{"formula": "LiVRuSi", "sg": "F-43m", "xc": "r2SCAN", "unit-cell volume (Z = 4) [Å³]": 197.3}
{"formula": "orthorhombic Cs2PdAs2", "sg": "#63", "xc": "r2SCAN", "unit cell volume (Z = 4) [Å³]": 688.2}
{"formula": "cubic RhCo", "sg": "#221", "xc": "LDA", "cell volume (2 atoms) [Å³]": 24.07, "volume per atom [Å³]": 12.03}
{"formula": "tetragonal Co5Al", "sg": "#123", "xc": "r2SCAN", "cell volume V [Å³]": 135.5, "number of atoms in the cell": 12}
{"formula": "hexagonal HfMoN2", "sg": "#187", "xc": "PBEsol", "unit cell volume (Z = 1) [Å³]": 42.75, "volume per atom [Å³]": 10.69}
{"formula": "alpha-sodium aluminate", "xc": "r2SCAN", "unit cell volume (hexagonal axes) [Å³]": 112.2, "number of formula units Z": 3}
{"formula": "monoclinic K17CuC18O18N18", "sg": "#5", "xc": "r2SCAN", "unit cell volume (Z = 2) [Å³]": 2039}
{"formula": "monoclinic NbPd", "sg": "#12", "xc": "PET-MAD-S 1.6 (machine-learned potential)", "unit cell volume [Å³]": 131.9, "number of atoms in the cell": 8}
{"formula": "tetragonal AgCd2AlS4", "sg": "#121", "xc": "HSE06", "unit cell volume (Z = 2) [Å³]": 374.6}
{"formula": "orthorhombic Hf3VN4", "sg": "#47", "xc": "HSE06", "volume of the unit cell [Å³]": 89.47, "number of formula units Z": 1, "volume per atom [Å³]": 11.18}
{"formula": "scheelite-type silver perrhenate", "xc": "PBEsol", "unit cell volume [Å³]": 322.9, "number of formula units Z": 4}
{"formula": "monoclinic La2TaNbO8", "sg": "#5", "xc": "HSE06", "unit cell volume [Å³]": 330.4, "number of formula units Z": 2}
{"formula": "UCu5", "sg": "F-43m", "xc": "r2SCAN", "unit cell volume (24 atoms) [Å³]": 336.4}
{"formula": "rhombohedral Li4TaBiNb2O12", "sg": "#146", "xc": "SevenNet-0 (machine-learned potential)", "unit-cell volume (hexagonal axes) [Å³]": 676.1, "number of formula units Z": 3}
{"formula": "Ga2C2ON4", "sg": "P1", "xc": "r²SCAN+rVV10", "unit cell volume [Å³]": 1025, "number of atoms in the cell": 72, "volume per atom [Å³]": 14.24}
{"formula": "C4H5BrN2O", "sg": "P-1", "xc": "LDA", "cell volume V [Å³]": 259.7, "number of atoms in the cell": 26}
{"formula": "trigonal InGaAl4N6", "sg": "#156", "xc": "PBEsol", "cell volume (12 atoms) [Å³]": 136.8}
{"formula": "Pb2TiZrO6", "sg": "I4mm", "xc": "MACE-MPA-0 (machine-learned potential)", "volume of the conventional unit cell (20 atoms) [Å³]": 283.7}
{"formula": "monoclinic Cs5GeO3(NH)(NH2)", "sg": "#12", "xc": "r2SCAN", "conventional cell volume (56 atoms) [Å³]": 1207, "volume per atom [Å³]": 21.56}
{"formula": "BP", "sg": "P-6m2", "xc": "GFN1-xTB (tight binding)", "cell volume V [Å³]": 22.01, "number of formula units Z": 1}
{"formula": "tetragonal HfTa2Al4", "sg": "#139", "xc": "PBEsol", "unit-cell volume (14 atoms) [Å³]": 238.9}
{"formula": "W2NbRu2Cu", "sg": "P4mm", "xc": "HSE06", "unit-cell volume (Z = 1) [Å³]": 88.39}
{"formula": "InGaN2", "sg": "P3m1", "xc": "WC", "unit-cell volume [Å³]": 53.89, "number of formula units Z": 1, "volume per atom [Å³]": 13.47}
{"formula": "monoclinic La3Pd2Sb4", "sg": "#12", "xc": "r²SCAN+rVV10", "volume of the conventional unit cell [Å³]": 481.5, "number of formula units Z": 2}
{"formula": "Sr2HfNbO6", "sg": "P4/mmm", "xc": "MACE-MPA-0 (machine-learned potential)", "volume of the conventional unit cell [Å³]": 139.3, "number of atoms in the cell": 10}
{"formula": "orthorhombic YTiB4", "sg": "#71", "xc": "SevenNet-0 (machine-learned potential)", "unit cell volume [Å³]": 122.2, "number of formula units Z": 2, "volume per atom [Å³]": 10.19}
{"formula": "trigonal TaMoS3Se", "sg": "#156", "xc": "PBE+D3(BJ)", "cell volume (Z = 1) [Å³]": 111.6}
{"formula": "orthorhombic CuAlSiO4", "sg": "#74", "xc": "r2SCAN", "volume of the unit cell [Å³]": 257.5, "number of formula units Z": 4}
{"formula": "NbAl5", "sg": "P6322", "xc": "MACE-MPA-0 (machine-learned potential)", "volume of the unit cell (12 atoms) [Å³]": 190.3}
{"formula": "tetragonal SrYbNi2N2", "sg": "#115", "xc": "r2SCAN", "cell volume V [Å³]": 91.74, "number of formula units Z": 1}
{"formula": "trigonal NbMoAl10", "sg": "#149", "xc": "revTPSS", "cell volume V (Z = 1) [Å³]": 186.9}
{"formula": "hexagonal sodium hexafluorohafnate", "sg": "#189", "xc": "r²SCAN+D3(BJ)-ATM", "conventional cell volume (9 atoms) [Å³]": 98.75}